Calculated properties

compound; symmetry; functional; remark; result; experimental value
NaPSn; R-3m; HSE06 hybrid DFT; -; calculated Eg^dir 1.77 eV; -
BaBiLaO6Sr; P-1; HSE06 hybrid DFT; -; "calculated Eg^dir 3.97 eV; calculated energy gap including spin-orbit interaction 3.65 eV; mass density 6.79 g/cm^3; signed distance to the hull of all other phases (positive above) 10 meV/atom"; -
C12H30IKN6O6; R-3; HSE06 hybrid DFT; -; "calculated Eg^dir 4.91 eV; calculated energy gap including spin-orbit interaction 4.63 eV; calculated minimum direct band gap with spin-orbit coupling 4.65 eV"; -
wolframite indium tantalate; -; HSE06 hybrid DFT; -; "calculated Eg^dir 5.55 eV; calculated energy gap including spin-orbit interaction 5.36 eV"; -
TiO2 (titanium dioxide); C2/m; HSE06 hybrid DFT; -; calculated Eg^dir 4.66 eV; TiO2 (anatase, I41/amd): smallest direct gap 3.5 eV
CuF4Na; Cmc21; HSE06 hybrid DFT; -; calculated Eg^dir 3.62 eV; -
O9P3W; Cc; HSE06 hybrid DFT; -; calculated Eg^dir 3.61 eV; -
HoSc2Se6Tl3; C2/m; HSE06 hybrid DFT; 4f levels left out; "calculated Eg^dir 1.80 eV; calculated energy gap including spin-orbit interaction 1.18 eV; calculated minimum direct band gap with spin-orbit coupling 1.64 eV"; -